At the PBEsol level, Ca2V2O7 [C2/m] shows a unit-cell volume of 321.5 Å³ and a number of formula units Z of 2.
According to LDA, M-carbon (C) has a unit-cell volume of 92.49 Å³ and a number of atoms in the cell of 16.
At the LDA level, NpAs [Fm-3m] shows a unit-cell volume (Z = 4) of 181.8 Å³.
At the r²SCAN+U level, Lu2MnO4 [Pbca] shows a unit-cell volume (56 atoms) of 688.8 Å³.
At the optPBE-vdW level, rock-salt ZrN shows a unit-cell volume of 97.97 Å³, a number of atoms in the cell of 8 and a volume per atom of 12.25 Å³.
According to HSE06, AgSnP [R3m] has a unit-cell volume (hexagonal axes) of 246.1 Å³ and a number of atoms in the cell of 9.
According to PET-OMAD-S (machine-learned potential), GaAlAs2 [Pmm2] has a unit-cell volume of 273.9 Å³ and a number of formula units Z of 3.
At the PET-OMat-S (machine-learned potential) level, Ti4CN2 [I4/mmm] shows a unit-cell volume of 155.7 Å³ and a number of formula units Z of 2.